Compound & Space group & Theory & Remark & Result \\
\hline
Pb4SSe2Te & Cmmm & LAK & doubtful: it includes the strain energy of another functional's geometry & energy relative to the P2/m order -13.93 meV/atom \\
Hf$_{2}$ZrMo & P4/mmm, No. 123 & DFT (r2SCAN) & - & shear modulus 34.3 GPa; Young's modulus 93.6 GPa; Poisson ratio 0.37; density 11 g/cm³; hydrostatic bulk modulus 115 GPa; universal anisotropy index 0.58 \\
Sc17RuMo3O36 & P1 & DFT (r2SCAN) & - & formation energy -3.35 eV/atom \\
SrCaZnAs$_{2}$ & Cmc2$_{1}$, No. 36 & HSE06+SOC & - & undoped conductivity over relaxation time (600 K) 2.2e-05 ×10¹⁸ per Ω m s; undoped conductivity over relaxation time (900 K) 0.0024 ×10¹⁸ per Ω m s \\